Computed values

silver bismuth fluoride (Ag₇BiF₁₂) (space group R3̄)
functional: HSE06
theoretical band-gap energy: 0.0 eV

In₂O₁₆Rb₂Te₆ (space group P1̄)
functional: r2SCAN
elastic constant C24: 0.2 GPa
elastic constant C25: -1.2 GPa
elastic constant C26: 7.6 GPa
elastic constant C34: -1.0 GPa
elastic constant C35: -1.4 GPa
elastic constant C36: 4.0 GPa